Cs2Na2HfTe4 (C222) / DFT (PBEsol) / ΔH_f: -0.9 eV/atom
Y2RuSn2 (Ibam) / r2SCAN meta-GGA / ΔH_f: -0.6 eV/atom
Rb2AgCl2F2 (I4/mmm) / r2SCAN meta-GGA / ΔH_f: -1.9 eV/atom
RbPbSbO4 (P21/m) / r2SCAN meta-GGA / ΔH_f: -1.5 eV/atom
Li2ZnBr3Cl (Cm) / r2SCAN meta-GGA / ΔH_f: -1.6 eV/atom
Pt4S (P-421c) / LAK (remark: doubtful: it includes the strain energy of another functional's geometry) / ΔH_f: 0.1 eV/atom
C10H9ClN2O4 (Pc) / r2SCAN+rVV10 / ΔH_f: -0.1 eV/atom
iridium oxide (IrO2) (P4_2/mnm) / r2SCAN meta-GGA / ΔH_f: -0.9 eV/atom; vs measured: formation enthalpy = -57.4 kcal/mol (298 K)
Ti4ZnPN2 (P-6m2) / r2SCAN meta-GGA / ΔH_f: -1.3 eV/atom
TaPd4Au3 (C2/m) / r2SCAN meta-GGA / ΔH_f: -0.3 eV/atom
pyroxmangite (manganese metasilicate) / r2SCAN+U / ΔH_f: -2.7 eV/atom; vs measured: MnSiO3 (rhodonite, P-1): formation enthalpy = -1320.9 kJ/mol (298.15 K)
Sr6BiSb2As (P2_1/c) / r2SCAN+rVV10 / ΔH_f: -1.2 eV/atom
ZnInGaSe3Te (P1) / r2SCAN+D4 (remark: doubtful: it includes the strain energy of another functional's geometry) / ΔH_f: -0.7 eV/atom
LaIrO3 (Pnma) / r2SCANh / ΔH_f: -2.3 eV/atom
Hf2ZrNiPd3As4 (Pm) / r2SCAN meta-GGA / ΔH_f: -0.8 eV/atom
rhombohedral TiF3 (R-3c) / r2SCAN0 / ΔH_f: -3.9 eV/atom; vs measured: formation enthalpy = -1435.5 kJ/mol (298.15 K)
BaCa3Al8 (R3m) / r2SCAN meta-GGA / ΔH_f: -0.3 eV/atom
RbKO (P42/mmc) / MS-B86bl / ΔH_f: -0.8 eV/atom
In3Ga4P4As3 (R3m) / r2SCAN meta-GGA / ΔH_f: -0.4 eV/atom
Te4O4SeS3 (Cm) / r2SCAN+D3(BJ) / ΔH_f: -0.5 eV/atom
Hf2NiN (Cmcm) / r2SCAN meta-GGA / ΔH_f: -1.1 eV/atom
alpha-Ga2O3 (R-3c) / r2SCANh / ΔH_f: -2.1 eV/atom; vs measured: Ga2O3 (β, monoclinic, C2/m): formation enthalpy = -1089.1 kJ/mol
SrNi2GeP (I4mm) / r2SCAN meta-GGA / ΔH_f: -0.7 eV/atom
LaRhN (P4_2/mmc) / r2SCAN meta-GGA / ΔH_f: -1.0 eV/atom